DFT results

Calculations on an In2GeTe(001) slab (space group No. 122) with r2SCAN+rVV10 yield a surface energy γ of 0.70 J m⁻². With r2SCAN+rVV10, we obtain for a HgTe(10-10) slab (space group No. 154) (terminated by Te over Hg) a surface energy γ of 0.30 J m⁻². With r²SCAN, we obtain for an ordered Mg0.5Hg0.5Se(110) slab (space group No. 122) (d_slab = 10.6 Å) a surface energy γ of 0.36 J m⁻². With GGA-PBEsol, we obtain for a Ta2W5(0001) slab (space group No. 166) (d_slab = 19.3 Å) a surface energy γ of 3.78 J m⁻². With r²SCAN, we obtain for a Mg2AsI6Br(01-13) slab (space group No. 147) a surface energy γ of 0.07 J m⁻². With GGA-PBEsol, we obtain for a Sr3Ga4(010) slab (space group No. 71) (d_slab = 11.8 Å) a surface energy γ of 0.82 J m⁻². With r²SCAN, we obtain for the (10-12) surface of LiMoN2 (space group P63/mmc) a surface energy γ of 1.03 J m⁻². With r²SCAN, we obtain for a ZrPdAgAu(100) slab (space group No. 31) a surface energy γ of 1.42 J m⁻². With r2SCAN+rVV10, we obtain for a SrZnSnSe4(100) slab (space group No. 40) a surface energy γ of 0.53 J m⁻². Calculations on the (11-20) surface of Cs3Cl2Br (space group P-3m1) (12.4 Å film) with GGA-PBEsol yield a surface energy γ of 0.19 J m⁻². Calculations on an ordered Hg0.75Zn0.25Te(102) slab (space group No. 121) with r²SCAN yield a surface energy γ of 0.19 J m⁻². Calculations on the (001) surface of Sc3ZrO6 (space group P21/m) (ending in O over ScO) with r²SCAN yield a surface energy γ of 1.86 J m⁻². Calculations on a Sc6PtSe5(010) slab (space group No. 12) (d_slab = 5.7 Å) with PET-MAD-S 1.6 (machine-learned potential) yield a surface energy γ of 0.83 J m⁻². Calculations on the (100) surface of Ir2Ni (space group Immm) (12.1 Å film) with optB88-vdW (remark: doubtful: it includes the strain energy of another functional's geometry) yield a surface energy γ of 3.12 J m⁻². With r²SCAN, we obtain for the (30-1) surface of YSc3O6 (space group P21/m) (ending in 2 O over O) a surface energy γ of 1.22 J m⁻². Calculations on a RbLi(NO3)2(20-1) slab (space group No. 4) with r²SCAN (remark: perhaps lowered by a distortion) yield a surface energy γ of 0.14 J m⁻². Calculations on the (10-10) surface of Mg15Al (space group P-6m2) with r²SCAN yield a surface energy γ of 0.69 J m⁻². With r²SCAN, we obtain for the (11-23) surface of TlPbZrNbO6 (space group R3m) a surface energy γ of 0.82 J m⁻². Calculations on a Ca3Ge2As4(10-1) slab (space group No. 14) (terminated by Ge over Ge and CaAs2) with r²SCAN yield a surface energy γ of 0.54 J m⁻². Calculations on a BiTe(0001) slab (space group No. 164) with DFT-LDA yield a surface energy γ of 0.16 J m⁻². Calculations on a SrAgTaS4(001) slab (space group No. 11) (d_slab = 7.7 Å) with GGA-PBEsol yield a surface energy γ of 0.35 J m⁻². With r2SCAN+rVV10, we obtain for a PdIn2I8(110) slab (space group No. 12) a surface energy γ of 0.11 J m⁻². Calculations on the (11-23) surface of Ni3RhSe8 (space group R-3) with r²SCAN yield a surface energy γ of 0.57 J m⁻². Calculations on the (100) surface of o'-P2O5 (space group Pnma) with r2SCAN+rVV10 yield a surface energy γ of 0.38 J m⁻². With r²SCAN, we obtain for a C14 Mo2Co3Si(20-21) slab a surface energy γ of 2.77 J m⁻². With r²SCAN, we obtain for the (411) surface of Sc3Os4In (space group Im-3m) a surface energy γ of 1.54 J m⁻². With r2SCAN+rVV10, we obtain for an orthorhombic PtBi2(100) slab (terminated by Bi over Bi and 2 Pt) a surface energy γ of 0.90 J m⁻². Calculations on an In2B2PAs3(010) slab (space group No. 8) (d_slab = 9.3 Å) with HSE12s (remark: doubtful: it includes the strain energy of another functional's geometry) yield a surface energy γ of 0.26 J m⁻². Calculations on the (100) surface of Nb2Co21B6 (space group Fm-3m) (ending in half a plane of Nb over B) with r²SCAN yield a surface energy γ of 3.04 J m⁻². Calculations on a Mg8Pd(101) slab (space group No. 139) (terminated by 3 Mg over Mg2Pd) with r²SCAN yield a surface energy γ of 0.90 J m⁻². Calculations on a CaV3Sb4(011) slab (space group No. 69) (terminated by Sb over Sb) with r²SCAN yield a surface energy γ of 0.80 J m⁻². Calculations on a KBaAsO4(001) slab (space group No. 62) (terminated by Ba over 2 O) with r²SCAN yield a surface energy γ of 0.58 J m⁻².